1. Cu₂CdSiSeS₃ (Cm, No. 8): HSE theoretical Eg (direct) 2.14 eV, theoretical band gap with SOC 2.12 eV
2. Mg3Se2S (Cc), Tm on Mg's site, site 4a at 0 0.08 0, in the growth that favours it most: r2SCAN+rVV10 with HSE06 band edges (remark: further charges may be stable) defect formation energy with EF halfway between the VBM and CBM 0.15 eV
3. rhombohedral GaF₃, neutral vacant fluorine site, 32-atom cell: CAM-B3LYP theoretical largest Eg near the Fermi energy 5.731 eV, theoretical E_LUMO − E_HOMO 3.959 eV, total spin moment per cell 1 μ_B, maximum atom-resolved spin moment 0.172 μ_B; vs observed: undoped GaF3 (R-3c): band gap 9.8 eV
4. C₁₃H₁₂Br₂N₄OPb (P-1, No. 2): r2SCAN+rVV10 elastic stiffness C24 -10.9 GPa, elastic stiffness C25 2.6 GPa, elastic stiffness C26 -4.6 GPa, elastic stiffness C34 -12.5 GPa, elastic stiffness C35 1.4 GPa, elastic stiffness C36 -0.5 GPa
5. Hf4CuAg3Ge8 (I-42m): PET-OMat-S (machine-learned potential) atomic volume 17.7 A^3/atom
6. La3Cu2Sn2 (Immm), 119Sn Mössbauer spectrum: r²SCAN Sn IS vs. CaSnO₃ or SnO₂ 1.80 mm/s, QS(Sn) 0.42 mm/s, principal EFG component Vzz at the Sn site -4.85 ×10²¹ V/m², tin electric field gradient (EFG) asymmetry parameter 0.47
7. MoFe₃Si₂ (P4/mmm, No. 123): GGA-PBEsol atomic volume 11.0 A^3/atom
8. NaTiSe₂ (R-3m, No. 166): r²SCAN unsigned quadrupole coupling constant (QCC) of Ti 4.08 MHz, maximum titanium nuclear quadrupole resonance (NQR) frequency 0.873 MHz, principal EFG component Vzz at the Se site -0.90 ×10²¹ V/m², selenium electric field gradient (EFG) asymmetry parameter 0.00
9. K₃CoO₃ (P6₃/m, No. 176): r2SCAN+U NV (300 K) 2e+21 per cm³, separation of the two highest valence bands in the VBM spin channel 0.00 eV, depth of the opposite-spin valence-band top below the VBM 0.61 eV
10. Ta₂RuCo₃ (P6₃/mmc, No. 194), neutral vacant cobalt site, 36-atom cell: r²SCAN density of states within about 0.4 eV of the Fermi energy 1.086 states/eV per atom, spin polarization P close to the Fermi level -11.92 %, total spin moment per cell 24.52 μ_B, maximum atom-resolved spin moment 1.711 μ_B
11. NaAuC₂ (P4/mmm, No. 123): DFT-LDA theoretical VBM–CBM gap 0.50 eV
12. Ag₃TaTe₄(110) surface (P-43m, No. 215), terminated by a half-occupied layer of Ag₂Te₂ over AgTaTe₂, from the bulk band edges: r2SCAN+rVV10 surface ionisation energy 4.57 eV
13. W(110) on top of Ca-terminated CaZrO₃(010): r2SCAN+rVV10 (remark: this method failed a lab check: a work of adhesion's change between two substrates) ideal work of separation 1.48 J m-2, interfacial work of adhesion (bounded above by 2γ of the metal) 1.48 J m-2, Young–Dupré contact angle 128 °
14. Re₂N (P6₃/mmc, No. 194): r²SCAN number of 5d electrons per rhenium atom in filled states 5.6, barycentre of the filled part of the Re 5d band referenced to the Fermi energy -4.46 eV, number of 2p electrons per nitrogen atom in filled states 4.1, barycentre of the filled part of the N 2p band referenced to the Fermi energy -7.13 eV
15. half-Heusler LaPdBi: vdW-DF-cx isotropic modulus of rigidity 35.6 GPa, tensile modulus (isotropic) 92.9 GPa, isotropic Poisson ratio ν 0.306, elastic constant C11 140 GPa, elastic constant C12 49.4 GPa, elastic constant C13 49.4 GPa; vs observed: Young's modulus 83 GPa (half-Heusler, polycrystal, spark plasma sintered, PEM)
16. La₃Pt₂Cu₄(001) surface (C2/m, No. 12), 8.0 Å film: GGA-PBEsol workfunction 3.26 eV
17. RaSrCu₃AmO₇ (Pmm2, No. 25): r²SCAN shortest Cu–O distance 1.84 Å, shortest Am–O distance 2.39 Å, shortest Sr–O distance 2.68 Å, shortest Ra–O distance 2.75 Å
18. Ag₈Ga₇BTe₈S₈ (P1, No. 1): HSEsol atomic volume 24.2 A^3/atom
19. Nb₅Mn₃ (P4/mmm, No. 123): SCAN+rVV10 density of states within about 0.2 eV of the Fermi energy 0.472 states/eV per atom
20. CaYON (P4/mmm, No. 123): r²SCAN high-frequency dielectric constant 6.11, vibrational part of the static dielectric constant 36.0, refractive index n 2.47, refractive index anisotropy (Δn) 0.317, electronic zero-frequency reflectivity R(0) 0.180, αel 8.59 Å³ per formula unit
21. NbCo₄B₂ (Cmmm, No. 65), spins ferromagnetic: r²SCAN (remark: doubtful: it includes the strain energy of another functional's geometry) E_f -0.26 eV atom⁻¹
22. YbAlO₃ perovskite, at 300 K: r²SCAN 50% thermal conductivity accumulation frequency at 100 nm grain size 84 1/cm, 90% thermal conductivity accumulation frequency at 100 nm grain size 412 1/cm
23. Ca₃Al₂N₄ (Pnna, No. 52), at 600 K: r²SCAN median mean free path Λ of thermal energy carriers 4.1 nm, v_median of heat-carrying phonons 3.7 km s⁻¹, median heat-carrier lifetime 1.2 ps
24. Ga5AlN5P (Cm): HSE theoretical largest Eg near the Fermi energy 0.801 eV, theoretical E_LUMO − E_HOMO 0.801 eV